crystal & space group & theory & result \\
\hline
ThMgCu & P-62m & r2SCAN meta-GGA & cell volume 199.0 Å³; number of formula units Z 3 \\
AlVO4 & Cmcm & r2SCAN meta-GGA & cell volume 258.1 Å³; number of atoms in the cell 24 \\
LiYPdSb & F-43m & r2SCAN meta-GGA & volume of the conventional unit cell (Z = 4) 307.2 Å³; volume per atom 19.20 Å³ \\
tetragonal FeNiZn2 & P4/mmm & MS-PBEl & unit cell volume 48.38 Å³; number of formula units Z 1 \\
ilmenite-type magnesium metastannate & R-3 & DFT-LDA & unit-cell volume (hexagonal axes, 30 atoms) 330.5 Å³; volume per atom 11.02 Å³ \\
cubic SnTe3O8 & Ia-3 & r2SCAN meta-GGA & unit cell volume (96 atoms) 1427 Å³; volume per atom 14.86 Å³ \\
orthorhombic B4PAsSb2 & Amm2 & PET-OMAD-S (machine-learned potential) & cell volume V 240.1 Å³; number of formula units Z 2; volume per atom 15.01 Å³ \\
monoclinic Cd6SeTe5 & P2/m & PET-OMAD-S (machine-learned potential) & cell volume V 314.7 Å³; number of atoms in the cell 12 \\
K2NiF4-type calcium orthogermanate & I4/mmm & rigid-ion Morse (force field) & unit-cell volume 164.3 Å³; number of formula units Z 2 \\
monoclinic AsP5 & Cm & r2SCAN+D3(BJ)-ATM & volume of the unit cell (12 atoms) 247.9 Å³; volume per atom 20.66 Å³ \\
emplectite (BiCuS2) & - & DFT (PBE) & cell volume V (Z = 4) 360.3 Å³ \\
PbPdPt2O6 & Cmmm & SCAN+rVV10 & unit-cell volume (20 atoms) 246.0 Å³ \\